DFT results

At the r2SCAN with HSE06's shift level, amorphous SnSbSe (atomic ratio Sn:Sb:Se = 15:33:52) (remark: a learned potential made the glass) shows a refractive index (1550 nm) of 3.882.

At the r2SCAN with HSE06's shift level, amorphous Ge28As25Se26S21 (remark: a learned potential made the glass) shows a refractive index (1550 nm) of 2.935.

At the r2SCAN with HSE06's shift level, amorphous AsSeS (atomic ratio As:Se:S = 12:31:57) (remark: a learned potential made the glass) shows a refractive index (1550 nm) of 2.341.

According to r2SCAN with HSE06's shift, amorphous GeSbTeS (atomic ratio Ge:Sb:Te:S = 7:19:44:30) (remark: a learned potential made the glass) has a refractive index (1550 nm) of 3.982.